PaOI$_{3}$ (space group C2/m, #12), Zr$_{Pa}$ center by the study of a defect (r2SCAN+rVV10, against HSE06's band edges, with one trapped carrier's self-interaction removed) => defect formation energy (DFE) with E$_{F}$ at the center of the band gap, under defect-favoring growth conditions 0.75 eV
Sr$_{2}$BiTaO$_{6}$ (space group P2$_{1}$/c, #14), Be$_{Bi}$ center by the study of a defect (r2SCAN, against HSE06's band edges) => defect formation energy (DFE) with E$_{F}$ at the center of the band gap, under defect-favoring growth conditions -0.01 eV
Na$_{6}$MgScAl$_{3}$SnO$_{12}$ (space group C2, #5), F$_{O}$ center by the study of a defect (r2SCAN, against HSE06's band edges, with one trapped carrier's self-interaction removed) => defect formation energy (DFE) with E$_{F}$ at the center of the band gap, under defect-favoring growth conditions 0.54 eV
2H-ZnSe, Cu$_{Zn}$ center by the study of a defect (r2SCAN, against HSE06's band edges, with one trapped carrier's self-interaction removed) => defect formation energy (DFE) with E$_{F}$ at the center of the band gap, under defect-favoring growth conditions 0.13 eV
InAlN2 (space group I-42d), Zr on Al's site by the study of a defect (r2SCAN+rVV10, against HSE06's band edges) => defect formation energy (DFE) with E$_{F}$ at the center of the band gap, under defect-favoring growth conditions 0.11 eV
PrTeI (space group Pmmn, #59), Li$_{i}$ center by the study of a defect (r2SCAN+rVV10, against HSE06's band edges) => defect formation energy (DFE) with E$_{F}$ at the center of the band gap, under defect-favoring growth conditions -0.74 eV, ΔE$_{f}$ of the interstitial (E$_{F}$ at mid-gap, μ of the pure element) -1.79 eV
Sc$_{2}$TeS$_{2}$ (space group Immm, #71), Na$_{i}$ center by the study of a defect (r2SCAN+rVV10, against HSE06's band edges) => defect formation energy (DFE) with E$_{F}$ at the center of the band gap, under defect-favoring growth conditions -0.12 eV, ΔE$_{f}$ of the interstitial (E$_{F}$ at mid-gap, μ of the pure element) -1.88 eV
ZnO, O$_{i}$ center by the study of a defect (r2SCAN, against HSE06's band edges) => defect formation energy (DFE) with E$_{F}$ at the center of the band gap, under defect-favoring growth conditions 3.05 eV
PdGeS3 (space group C2/m), As on S's site by the study of a defect (r2SCAN+rVV10, against HSE06's band edges) => defect formation energy (DFE) with E$_{F}$ at the center of the band gap, under defect-favoring growth conditions 1.40 eV
CsLaCdTe3 (space group Cmcm), Ca on La's site by the study of a defect (r2SCAN, against HSE06's band edges, with one trapped carrier's self-interaction removed) => defect formation energy (DFE) with E$_{F}$ at the center of the band gap, under defect-favoring growth conditions -0.10 eV, defect luminescence band maximum 1.10 eV, classical carrier capture barrier ΔE$_{b}$ 0.36 eV
ordered In$_{0.125}$Ga$_{0.875}$As (space group F-43m, #216), Ni$_{i}$ center by the study of a defect (r2SCAN, against HSE06's band edges) => defect formation energy (DFE) with E$_{F}$ at the center of the band gap, under defect-favoring growth conditions 1.71 eV, ΔE$_{f}$ of the interstitial (E$_{F}$ at mid-gap, μ of the pure element) 1.45 eV
BaLa2Te4 (space group I-42d), Te vacancy by the study of a defect (r2SCAN+rVV10, against HSE06's band edges) => defect formation energy (DFE) with E$_{F}$ at the center of the band gap, under defect-favoring growth conditions 0.36 eV
MgBeSi$_{2}$C$_{3}$ (space group P6$_{3}$/mmc, #194), H$_{i}$ center by the study of a defect (r2SCAN, against HSE06's band edges) => defect formation energy (DFE) with E$_{F}$ at the center of the band gap, under defect-favoring growth conditions 1.75 eV
Pb$_{3}$TiO$_{5}$ (space group P2$_{1}$, #4), Se$_{i}$ center by the study of a defect (r2SCAN, against HSE06's band edges) => defect formation energy (DFE) with E$_{F}$ at the center of the band gap, under defect-favoring growth conditions 1.94 eV, ΔE$_{f}$ of the interstitial (E$_{F}$ at mid-gap, μ of the pure element) 1.61 eV
β-MgMoO$_{4}$, Vac$_{Mg}$ center by the study of a defect (r2SCAN, against HSE06's band edges, with one trapped carrier's self-interaction removed) => defect formation energy (DFE) with E$_{F}$ at the center of the band gap, under defect-favoring growth conditions 2.33 eV
BaTi5O11 (space group P21/c), interstitial Co by the study of a defect (r2SCAN, against HSE06's band edges) => defect formation energy (DFE) with E$_{F}$ at the center of the band gap, under defect-favoring growth conditions -1.41 eV, ΔE$_{f}$ of the interstitial (E$_{F}$ at mid-gap, μ of the pure element) -1.41 eV
ordered Cd$_{0.8}$Zn$_{0.2}$Te (space group R3m, #160), Cu$_{Zn}$ center by the study of a defect (r2SCAN+rVV10, against HSE06's band edges, with one trapped carrier's self-interaction removed) => defect formation energy (DFE) with E$_{F}$ at the center of the band gap, under defect-favoring growth conditions 0.14 eV
BN (space group P63/mmc), C on N's site by the study of a defect (r2SCAN+rVV10, against HSE06's band edges, with one trapped carrier's self-interaction removed) => defect formation energy (DFE) with E$_{F}$ at the center of the band gap, under defect-favoring growth conditions 1.51 eV
chalcopyrite AgAlTe$_{2}$, Vac$_{Ag}$ center by the study of a defect (r2SCAN, against HSE06's band edges) => defect formation energy (DFE) with E$_{F}$ at the center of the band gap, under defect-favoring growth conditions -0.23 eV
Zn5Te4Se (space group P3m1), P on Se's site by the study of a defect (r2SCAN+rVV10, against HSE06's band edges) => defect formation energy (DFE) with E$_{F}$ at the center of the band gap, under defect-favoring growth conditions 0.11 eV
Mg$_{31}$Zn$_{8}$RuO$_{40}$ (space group P4/m, #83), H$_{i}$ center by the study of a defect (r2SCAN, against HSE06's band edges) => defect formation energy (DFE) with E$_{F}$ at the center of the band gap, under defect-favoring growth conditions 3.12 eV
wurtzite AlSb, H$_{i}$ center by the study of a defect (r2SCAN+rVV10, against HSE06's band edges) => defect formation energy (DFE) with E$_{F}$ at the center of the band gap, under defect-favoring growth conditions 1.60 eV